Calculated properties

compound  space group  functional  volume of the conventional unit cell (24 atoms) [Å³]
CsK3Ag4O4  Imm2  LDA  522.6